Simulation summary

Formula; Symmetry; Functional; Result
Ti₃CN₂; No. 65; PET-MAD-S 1.6 (machine-learned potential); "unit cell volume 234.5 Å³; number of formula units Z 4"
Re4S3Se2Te3; P3m1; PBE+D3(BJ); "unit cell volume (12 atoms) 236.5 Å³; volume per atom 19.71 Å³"
PdNiAuSb; No. 156; DFT (PBEsol); unit-cell volume (4 atoms) 73.68 Å³
antiperovskite InLu₃N; No. 221; r2SCAN meta-GGA; unit cell volume (Z = 1) 101.0 Å³
ZnSe; No. 160; HSE06 hybrid DFT; "cell volume (hexagonal axes) 417.1 Å³; number of atoms in the cell 18"
ordered Mg₀.₅Zn₀.₅S; No. 59; PET-OMAD-S (machine-learned potential); "conventional cell volume 132.9 Å³; number of atoms in the cell 8"
Nb₂CSi; No. 25; DFT (PBEsol); volume of the unit cell (4 atoms) 56.79 Å³
PuLiRbCl₅; No. 15; r²SCAN+rVV10; "unit-cell volume 969.0 Å³; number of atoms in the cell 32"
GdSnO; P4/nmm; r2SCAN meta-GGA; "cell volume 125.3 Å³; number of atoms in the cell 6; volume per atom 20.88 Å³"
GdCoGe; Pnma; PBE+U; unit cell volume (Z = 4) 215.8 Å³
TiHf₂N₂; No. 160; PET-MAD-S 1.6 (machine-learned potential); unit cell volume (hexagonal axes, 15 atoms) 196.3 Å³
ordered Cd₀.₅Zn₀.₅Se₀.₅Te₀.₅; No. 160; MACE-MPA-0 (machine-learned potential); "unit-cell volume (hexagonal axes, 12 atoms) 286.1 Å³; volume per atom 23.84 Å³"